DFT results

r2SCAN+SOC gives ZrPt2Ga (P63/mmc) a unit cell volume (Z = 2) of 137.4 Å³.